DFT results

- Al2Mo2Ti (P4/mbm, tetragonal): GGA-PBEsol conventional cell volume (10 atoms) 152.4 Å³
- InNaO4Sn (Pnma, orthorhombic): r²SCAN conventional cell volume (Z = 4) 343.8 Å³
- antifluorite magnesium plumbide: GGA-PBEsol conventional cell volume (12 atoms) 319.3 Å³, volume per atom 26.61 Å³
- Al7P4Sb3 (R3, rhombohedral): vdW-DF2 conventional cell volume (hexagonal axes, Z = 3) 1075 Å³